According to r2SCAN, VRu₃P₂ [Pmc2₁] has a formation energy of -0.66 eV/atom.
At the r2SCAN level, RbCeO(AsO₄) [C2/c] shows a formation energy of -2.42 eV/atom.
At the r2SCAN level, Ti2Co2GeTe [P-4m2] shows a formation energy of -0.61 eV/atom.
At the r2SCAN level, Rb₄LiNp₃O₁₂ [Im-3m] shows a formation energy of -2.70 eV/atom.
At the r2SCAN+rVV10 level, AgSn₂Bi₃ [P-3m1] shows a formation energy of 0.06 eV/atom.
According to r2SCAN+rVV10, LaGeSe₃ [P2₁/c] has a formation energy of -1.27 eV/atom.
At the r2SCAN+U level, Fe₉O₁₀ [P-1] shows a formation energy of -1.48 eV/atom.
According to r2SCAN, Ba₂MgIr₂Ga [Ibam] has a formation energy of -0.38 eV/atom.
According to HSE06+D3, MnTiTe₂ [P2₁/c] has a formation energy of -0.63 eV/atom.
At the BEEF-vdW level, Ti4Cd3Hg [I4/mmm] shows a formation energy of 0.09 eV/atom.
At the r2SCAN level, C14 Laves phase CaCd₂ shows a formation energy of -0.37 eV/atom.
At the r2SCAN level, Nb₂BAs [P6₃/mmc] shows a formation energy of -0.80 eV/atom.
At the r2SCAN level, SrPd₂In₄ [Pnma] shows a formation energy of -0.59 eV/atom.
According to r2SCAN, Sr₂Cu(SeO₃)₂Cl₂ [P2₁/c] has a formation energy of -1.77 eV/atom.
At the r2SCAN level, Hf₃WN₆ [I2₁2₁2₁] (without spin polarization) shows a formation energy of -1.45 eV/atom.
According to r2SCAN+rVV10, K₂CaHfSe₄ [P2/m] has a formation energy of -1.76 eV/atom.
At the r2SCAN+D3(BJ) level, a free-standing 2D crystal of InSnSe₃ [P-31m] (1 ML) shows a formation energy of -0.42 eV/atom.
At the PBEsol level, tetragonal LiYO₂ shows a formation energy of -2.98 eV/atom.
According to r2SCAN+rVV10, Mn₅PtAs₂ [Pmm2] has a formation energy of -0.44 eV/atom.
At the r2SCAN+U level, BaSrBiFeO₆ [F-43m] shows a formation energy of -2.16 eV/atom.
At the PET-OMAD-S (machine-learned potential) level, RuIn3 [P42/mnm] shows a formation energy of -0.15 eV/atom.
According to PET-OMat-S (machine-learned potential), a free-standing 2D crystal of Hf₂Zr₃Se₇Te₃ [Cm] (1 ML) (remark: doubtful: it includes the strain energy of another functional's geometry) has a formation energy of -1.20 eV/atom.
According to r2SCAN, Ba₂CuAu₆In [C2/m] has a formation energy of -0.50 eV/atom.
According to r2SCAN, barium bismuth oxyborate [P2₁/m] has a formation energy of -2.32 eV/atom.
At the r2SCAN+rVV10 level, UO₂(C₂O₄)·3H₂O [P2₁/c] shows a formation energy of -1.57 eV/atom.
At the r2SCAN level, a random alloy of MgSi0.875Ge0.125P2 [I-42d] shows a formation energy of -0.51 eV/atom.
According to r2SCAN, Ba₂ZnNpO₆ [Fm-3m] has a formation energy of -2.94 eV/atom.
At the r2SCAN+U level, nickel tantalate [Pbcn] shows a formation energy of -2.79 eV/atom.
At the r2SCAN+rVV10 level, GaAlSb₂ [I-42d] shows a formation energy of -0.22 eV/atom.
According to HSE06+D3(BJ), Ag₂ZrCl₆ [R-3] has a formation energy of -1.40 eV/atom.
At the r2SCAN level, anyuiite (AuPb₂) shows a formation energy of -0.08 eV/atom. In the lab, AuPb2 (I4/mcm) shows a formation enthalpy of -1.5 kcal/mol (298 K).
At the LDA level, Sn₇Ge₇Si₂ [P3m1] (remark: doubtful: it includes the strain energy of another functional's geometry) shows a formation energy of 0.07 eV/atom.